Simulation summary

## tetragonal Pd5Mn2Sb (space group I4/mmm, tetragonal)
r²SCAN results
cell volume (16 atoms): 247.7 Å³
volume per atom: 15.48 Å³

## tetragonal Hf2MnPd (space group P4/mmm, tetragonal)
r²SCAN results
unit-cell volume: 67.00 Å³
number of formula units Z: 1
volume per atom: 16.75 Å³

## NbCr (space group Pm-3m)
GGA-PBEsol results
volume of the conventional unit cell: 28.65 Å³
number of formula units Z: 1

## trigonal SrAu2AgAl2 (space group P-3m1, trigonal)
r²SCAN results
unit cell volume: 127.0 Å³
number of atoms in the cell: 6

## trigonal MgCdSe2 (space group P3m1, trigonal)
PET-OMat-S (machine-learned potential) results
unit-cell volume: 113.6 Å³
number of formula units Z: 1

## Au2Al2S3Se (space group C2)
MACE-MPA-0+D3(BJ) (machine-learned potential) results
unit cell volume (16 atoms): 337.2 Å³
volume per atom: 21.07 Å³

## orthorhombic RbAu2Ga (space group Pmna, orthorhombic)
r²SCAN results
unit-cell volume (16 atoms): 415.5 Å³

## rhombohedral Pb2SSe (space group R-3m, rhombohedral)
DFT-LDA results
unit cell volume (hexagonal axes): 309.0 Å³
number of formula units Z: 3